Calculated properties

[a search for hops corrected in HSE06 (with a learned potential, which alone relaxed some or all structures)] thortveitite-type Ca2As2O7 (remark: here with no correction for the supercell's size): migration barrier for interstitial Cu along the easiest path, by HSE06 = 0.309 eV